Simulation summary

crystal & symmetry & theory & result \\
\hline
Sc₂RuCu & Fm3̄m & HISS & cell volume (Z = 4) 265.7 Å³ \\
SnGe₄Si & P3m1 & DFT-PBEsol & cell volume 145.5 Å³; number of atoms in the cell 6 \\
FeNi₇Pd₂ & P2/m & DFT-r2SCAN & cell volume (10 atoms) 116.8 Å³; volume per atom 11.68 Å³ \\
PSbO4 & Cmmm & DFT-PBEsol & cell volume (Z = 2) 129.8 Å³ \\
ZrTaSi₂ & Cmmm & DFT-PBE & cell volume (Z = 2) 135.3 Å³ \\
PtNiSi2 & Pmn21 & DFT-PBEsol & cell volume (8 atoms) 107.3 Å³; volume per atom 13.42 Å³ \\
reidite (zirconium silicate) & - & DFT-PBE & cell volume (Z = 4) 241.5 Å³ \\
Na₃LiCl₃I & R3m & DFT (LDA) & cell volume (hexagonal axes) 523.6 Å³; number of formula units Z 3 \\
ZrZn2Ge & I4/mmm & DFT-PBEsol & cell volume 133.9 Å³; number of formula units Z 2 \\
Na2LiSb & F-43m & DFT-r2SCAN & cell volume (Z = 4) 367.3 Å³; volume per atom 22.96 Å³ \\
RbTlRuF₆ & F4̄3m & DFT-PBEsol & cell volume 619.5 Å³; number of atoms in the cell 36 \\
CaCoO₂ & P4/mmm & vdW-DF-cx & cell volume 44.97 Å³; number of formula units Z 1 \\
rock-salt lithium chloride & - & vdW-DF3-opt2 & cell volume (Z = 4) 130.8 Å³; volume per atom 16.35 Å³ \\
silver copper sulfide (AgCuS) & Pnma & AM05 & cell volume (Z = 4) 202.7 Å³; volume per atom 16.89 Å³ \\
SrLa₃Ag₂Zn₂ & Cm & PET-MAD-S 1.6 (machine-learned potential) & cell volume 453.4 Å³; number of formula units Z 2 \\
Ge2Si & P3m1 & GFN1-xTB (tight binding) & cell volume (Z = 4) 281.6 Å³ \\
tantalum ditelluride (TaTe₂) & Pa3̄ & optB88-vdW & cell volume (Z = 4) 327.2 Å³ \\
CaF2 & Fm-3m & PBE+D3 & cell volume 167.1 Å³; number of atoms in the cell 12; volume per atom 13.93 Å³ \\
arsenic pentafluoride (AsF₅) & I4 & r2SCAN+rVV10 & cell volume (12 atoms) 153.4 Å³ \\
Na2B8O13 & P21/c & DFT-HSE06 & cell volume (Z = 4) 1002 Å³ \\
K₂GeBr₆ & I4/m & SevenNet-l3i5 (machine-learned potential) & cell volume (18 atoms) 591.1 Å³; volume per atom 32.84 Å³ \\
RbNaAl₂(CN₂)₄ & P2₁2₁2 & DFT-r2SCAN & cell volume 388.2 Å³; number of atoms in the cell 32; volume per atom 12.13 Å³ \\
Mg₂Sc₂Pt₃ & R3̄m & DFT-r2SCAN & cell volume (hexagonal axes, Z = 3) 389.4 Å³ \\
La₂GeP & Cmcm & r2SCAN+rVV10 & cell volume 439.5 Å³; number of atoms in the cell 16 \\
Sc₅Se₂ & C2/c & r2SCAN+rVV10 & cell volume (Z = 4) 610.4 Å³ \\
Cd₄Mg₃ZnTe₈ & I4̄m2 & DFT-PBEsol & cell volume 1051 Å³; number of formula units Z 2 \\
sodium iron trifluoride (NaFeF₃) & Cmcm & DFT-PBE & cell volume 245.6 Å³; number of formula units Z 4; volume per atom 12.28 Å³ \\
La₆ZnIn₅ & Cmmm & DFT-r2SCAN & cell volume 730.1 Å³; number of atoms in the cell 24 \\
AgIn₂PSe₂ & I4̄m2 & WC & cell volume 320.1 Å³; number of formula units Z 2 \\
rock-salt NaBr & Fm-3m & SCAN & cell volume 205.4 Å³; number of formula units Z 4 \\
InRhO₃ perovskite & - & DFT-r2SCAN & cell volume 220.8 Å³; number of formula units Z 4 \\
Zr6InSb & Pm-3 & DFT-r2SCAN & cell volume (8 atoms) 179.0 Å³ \\